NaIO2F2 in Cmcm by HSE06 => computed direct band gap 6.11 eV
TlPdPS4 in I4/mcm by HSE06 => computed direct band gap 2.33 eV
KSnCl3 (potassium tin trichloride) in P2_12_12_1, no. 19 by HSE06 => computed direct band gap 4.42 eV
PbGe2F10 in P-1 by r2SCAN => computed direct band gap 6.25 eV
B1 Cl1 Se3 Tl4 in R3m, no. 160 by r2SCAN => computed direct band gap 1.79 eV
Fe2CrO4 (chromium ferrite) in Imma, no. 74 by r²SCAN+U => computed direct band gap 1.77 eV
Sr2CoAl2O7 in P-421m by r2SCAN => computed direct band gap 1.10 eV
GeSi9 in I-4m2 by HSE06 => computed direct band gap 1.06 eV, density 2.65 g cm⁻³, energy above the lowest-energy combination of other phases 6 meV per atom
rocksalt caesium iodide by HSE06 => computed direct band gap 4.99 eV; vs experimental value: CsI (Pm-3m): band gap = 6.4 eV
Li2 Rb2 Te4 Zr1 in P4_2/mcm, no. 132 by HSE06 => computed direct band gap 2.26 eV
O6 Sr2 V1 W1 in I4/m, no. 87 by r²SCAN+U => computed direct band gap 0.92 eV
Ge1 Ni1 S1 in Pca2_1, no. 29 by HSE06 => computed direct band gap 0.57 eV
garnet-type Ca3In2Si3O12 by HSE06 => computed direct band gap 5.66 eV, density 4.43 g cm⁻³, energy above the lowest-energy combination of other phases -4 meV per atom
Ag1 Co1 K3 O4 in C2, no. 5 by r2SCAN => computed direct band gap 1.40 eV
Ni3 P4 S2 in P2_1/c, no. 14 by HSE06 => computed direct band gap 2.21 eV
F5 Sb1 Sr1 in Pbcm, no. 57 by HSE06 => computed direct band gap 6.32 eV
Cs2LuAlO4 in P21 by HSE06 => computed direct band gap 5.12 eV
Na2Zn(N3)4 in I-42m by HSE06 => computed direct band gap 5.20 eV
MnSO4 (manganous sulfate) in Imma, no. 74 by r2SCAN => computed direct band gap 3.51 eV
PdF4 (palladium(IV) fluoride) in P4_12_12, no. 92 by HSE06 => computed direct band gap 3.06 eV
AgMoCl6 in C2 by r²SCAN+U+rVV10 => computed direct band gap 0.66 eV
Li5In2Al3S10 in C2 by HSE06 => computed direct band gap 4.01 eV
defect chalcopyrite HgAl2Se4 by r²SCAN+rVV10 => computed direct band gap 1.96 eV
BeF2 in I-4 by PBE => computed direct band gap 8.18 eV
CsMgH3 in P63/mmc by r2SCAN => computed direct band gap 3.85 eV
Cs1 O8 P2 Ta1 in P-3, no. 147 by HSE06 => computed direct band gap 5.44 eV
half-Heusler LiMgP in F-43m by HSE06 => computed direct band gap 3.31 eV, density 1.93 g cm⁻³, energy above the lowest-energy combination of other phases -87 meV per atom
Cs1 In1 O6 Pb2 in Cmcm, no. 63 by HSE06 => computed direct band gap 2.95 eV
Al1 Ba2 Lu1 O5 in P6_3/mmc, no. 194 by HSE06 => computed direct band gap 3.77 eV, density 6.06 g cm⁻³, energy above the lowest-energy combination of other phases 16 meV per atom
Cs2 F6 Na1 V1 in R-3m, no. 166 by r²SCAN+U => computed direct band gap 1.83 eV
Br5 Na1 Sn2 in P2_1/m, no. 11 by HSE06 => computed direct band gap 3.04 eV
MoSeS in P-6m2 by HSE06+D3 => computed direct band gap 1.29 eV, density 6.41 g cm⁻³, energy above the lowest-energy combination of other phases 22 meV per atom